Calculated properties

Compound, Symmetry, Case, Functional, Remark, Result, experiment
C13H20ClGaN2O2, P-1, -, r2SCAN+rVV10, -, "electrons per atom (filled shells, N 2p) 3.6; band centre from the valence band top (filled shells, N 2p) -4.27 eV; electrons per atom (filled shells, H 1s) 0.7; band centre from the valence band top (filled shells, H 1s) -5.14 eV; electrons per atom (filled shells, Ga 4s) 0.7; band centre from the valence band top (filled shells, Ga 4s) -7.56 eV", -
MgPTe3, C2/m, -, HSE06+SOC, -, undoped Seebeck coefficient (900 K) -275 μV/K, -
V5Cs2O13, I4mm, -, r2SCAN+U, -, shear modulus 16.9 GPa; Young's modulus 39.0 GPa; Poisson ratio 0.15; density 3.38 g/cm³; hydrostatic bulk modulus 16.0 GPa; universal anisotropy index 1.4, density = 3.39 g/cm³ (tetragonal)
Mg2PN3, Cmc21, uniaxial [001] strain of +1.5%, PBEsol, -, "median energy of the optical transitions 8.726 eV; energy relative to the unstrained cell 1.007 meV/atom; uniaxial stress, positive in tension 2.156 GPa", -
BeNa2SiO4, P21/c, Al_Si defect, r2SCAN with HSE06 band edges, further charges may be stable, transition level above valence band (0/-1) 1.57 eV; transition level below conduction band (0/-1) 4.95 eV, -
CsRbHgTe, F-43m, -, r2SCAN, -, hole mass (harmonic mean over directions) 0.980 m_e; median energy of the optical transitions 3.369 eV, -
Na4Ti5O12, P-3, -, r2SCAN, -, hole mass (in the ab plane) 2.5 m_e; hole mass (along c) 7.4 m_e, -
Y4C3, I-43d, "(110)-oriented surface, outermost layer half a layer of Y, subsurface Y, from the bulk band edges", HSE06, -, surface ionization energy 3.32 eV, -
Zn2Au4CuMg, R-3m, -, r2SCAN, -, field gradient Vzz (Mg) 0.05 ×10²¹ V/m²; field gradient's asymmetry (Mg) 0.00; quadrupole coupling size (Mg) 0.244 MHz; highest NQR line (Mg) 0.073 MHz; field gradient Vzz (Zn) 0.27 ×10²¹ V/m²; field gradient's asymmetry (Zn) 0.00, -
In2CaTe4, I-4, -, r2SCAN+rVV10, -, hole mass (in the ab plane) 1.6 m_e; hole mass (along c) 1.9 m_e, -
HgZnBeSe3, Cm, -, MACE-MPA-0 (machine-learned potential), -, volume 23.3 Å³/atom, -
aluminum selenide, P3m1, -, HSE06, -, computed band gap 2.15 eV, "Al2Se3 (wurtzite, P63mc): band gap = 3.1 eV (298 K)"
RhLa3Si2, Pnma, -, r2SCAN, -, field gradient Vzz (Rh) 22.3 ×10²¹ V/m²; field gradient's asymmetry (Rh) 0.25, -
Sr3AlP3, Cmce, -, r2SCAN+rVV10, -, hole mass (along c) 0.85 m_e; hole mass (along b) 1.7 m_e; hole mass (along a) 4.5 m_e, -
Ga2InP2Sb, Imm2, -, PET-MAD-S 1.6 (machine-learned potential), -, volume 24.4 Å³/atom, -
magnesite (magnesium carbonate), R-3c, "Al_Mg defect, in the growth limit that most favours this defect", r2SCAN with HSE06 band edges, further charges may be stable, formation energy with Fermi level in mid gap 0.81 eV, -
Ti2HfCaO7, P-1, "Va_Hf defect, 2i site at (0.25, 1.0, 0.48)", r2SCAN with HSE06 band edges, -, unpaired electrons (charge +3) 1; unpaired electrons (charge +2) 0.00; unpaired electrons (charge +1) 1; unpaired electrons (charge 0) 2; unpaired electrons (charge -4) 0.00, -
In2Nb3TiC2, P3m1, -, r2SCAN, -, permittivity at 633 nm (ε1) 8.0; permittivity at 633 nm (ε2) 17, -
WAl15O24, R32, (0001)-oriented surface, r2SCAN, -, surface energy 1.80 J/m2, -
B2 TiBe, -, "Ti_Be^× defect, 64 atoms/cell", r2SCAN+D3(BJ)-ATM, "doubtful: the moment doesn't fit the electron count, so bands are partly filled on this k-mesh", net spin moment of the cell 3.329 μB; largest spin moment on one atom 1.361 μB, -
CaCo2In5, Immm, -, r2SCAN+SOC, -, magnetic anisotropy constant 0.62 MJ/m³; magnetic anisotropy energy 0.34 meV per magnetic atom, -
sodium hexafluoroantimonate, Fm-3m, electron transport, r2SCAN+SOC, -, Seebeck coefficient at 300 K (doping 1e+18 per cm³) -477 μV/K; Seebeck coefficient at 300 K (doping 1e+19 per cm³) -282 μV/K; Seebeck coefficient at 300 K (doping 1e+20 per cm³) -112 μV/K; Seebeck coefficient at 300 K (doping 1e+21 per cm³) -28 μV/K, -
TiCa2O4, I4/mmm, "(100)-oriented surface, outermost layer TiCa2O4, subsurface TiCa2O4, from the bulk band edges", r2SCAN, -, surface electron affinity 2.70 eV, -
bcc Na(110) on a monoclinic Ba3As14(010) substrate, -, -, r2SCAN+rVV10, this method failed a lab check: work of separation, work of separation 0.57 J/m², -